Calculated properties

cubic NiGeTe in #198; r²SCAN; total magnetic moment: 0.00 μB/formula unit
GeTa2O7 in P42/mmc; r²SCAN+rVV10; total magnetic moment per formula unit: 0.00 μB
orthorhombic GeV2O5 in #70; r²SCAN+U; total magnetic moment per formula unit: 0.00 μB
tetragonal NaLi2GaP2 in #115; r²SCAN+rVV10; total magnetic moment per formula unit: 0.00 Bohr magnetons
trigonal Bi2PdGeSb2O12 in #149; r²SCAN+rVV10; magnetic moment per formula unit: 0.00 μB
NiBe5B2 in I4/mcm; r²SCAN; magnetic moment per formula unit: 0.00 μB
tetragonal Cs2NiBr5 in #123; r²SCAN; net magnetic moment: 0.00 μB per formula unit
orthorhombic perovskite lanthanum yttrium oxide; HSE06; total magnetic moment: 0.00 μB/formula unit
orthorhombic ScSeBr in #59; PBE; total magnetic moment: 0.00 μB per formula unit
corundum-type chromia; r²SCAN+rVV10 (remark: not the ground state); magnetic moment: 6.0 μB per formula unit
monoclinic Ba4Al2Hf2O11 in #8; r²SCAN; total spin moment: 0.00 μB per formula unit
orthorhombic VNb2WSe8 in #25; r²SCAN+rVV10 (remark: doubtful; another spin order may be lower); total magnetic moment per formula unit: 2.43 μB
monoclinic MoTa2VO8 in #8; rev-vdW-DF2 (remark: another spin order may be lower); net magnetic moment: 3.03 μB/formula unit
trigonal Cs3AgHg2F9 in #164; r²SCAN; magnetic moment per formula unit: 0.00 μB
cubic lithium nitride in #223; r²SCAN; magnetic moment: 0.00 μB/formula unit
AuSc23Se24S24 in P1; r²SCAN; total spin moment: 0.00 μB/formula unit